First-principles data

- C7H14ClNS2Sn (P-1): r²SCAN+rVV10 unit cell volume (52 atoms) 567.3 Å³, volume per atom 10.91 Å³
- Cd1 Hg1 Se1 Te1 (P3m1): TPSS cell volume V (4 atoms) 133.5 Å³
- Al1 H6 Na1 Sr1 (F-43m): r²SCAN+D4 unit cell volume 398.2 Å³, number of atoms in the cell 36
- C12H18BrN4O3Re (P-1): r²SCAN+rVV10 conventional cell volume 767.5 Å³, number of formula units Z 2